Calculated properties

According to DFT (r2SCAN), InZr<sub>2</sub>(PO<sub>4</sub>)<sub>3</sub> (R-3c) has an energy above hull of 0.0 meV/atom, a cohesive energy of 6.03 eV/atom and a density of 3.60 g/cm³.

At the r2SCAN+U+rVV10 level, MoOF<sub>3</sub> (Cm) shows an energy above hull of 2 meV/atom and a density of 4.52 g/cm³.

At the DFT (r2SCAN) level, CuSe2O5 (Pbcn) shows an energy above hull of 30 meV/atom, a cohesive energy of 3.64 eV/atom and a density of 4.76 g/cm³.

At the r2SCAN+U level, Mg<sub>2</sub>NiO<sub>4</sub> (Imma) shows an energy above hull of 95 meV/atom and a density of 4.05 g/cm³.

According to r2SCAN+U, Cs<sub>2</sub>KPu<sub>3</sub>O<sub>12</sub> (R-3m) has an energy above hull of 32 meV/atom and a density of 6.13 g/cm³.

At the DFT (r2SCAN) level, AgMgGaF<sub>6</sub> (P-31c) shows an energy above hull of 28 meV/atom, a cohesive energy of 4.23 eV/atom and a density of 4.35 g/cm³.

According to r2SCAN+rVV10, C4H14N2O11S2U (C2/c) has an energy above hull of 96 meV/atom, a cohesive energy of 4.48 eV/atom, a density of 3.02 g/cm³ and a formation energy with spin-orbit coupling of -1.055 eV/atom.

According to DFT (r2SCAN), NaTl2AlF6 (R-3m) has an energy above hull of 20 meV/atom, a cohesive energy of 4.38 eV/atom, a density of 6.38 g/cm³ and a formation energy with spin-orbit coupling of -2.926 eV/atom.

According to r2SCAN+rVV10, orthorhombic C₅H₉DyN₂O₈ (C222₁) (remark: 4f levels left out) has an energy above hull of 125 meV/atom and a density of 2.53 g/cm³.

At the r2SCAN+rVV10 level, KGdS2 (R-3m) shows an energy above hull of 0.0 meV/atom, a cohesive energy of 5.00 eV/atom and a density of 4.15 g/cm³.

According to r2SCAN+rVV10, Sc(NH<sub>3</sub>)<sub>3</sub>Cl<sub>3</sub> (P-1) has an energy above hull of 0.0 meV/atom, a cohesive energy of 3.73 eV/atom and a density of 1.80 g/cm³.

According to DFT (r2SCAN), Tb<sub>2</sub>O<sub>2</sub>Se (P-3m1) (remark: 4f levels left out) has an energy above hull of 0.0 meV/atom and a density of 8.13 g/cm³.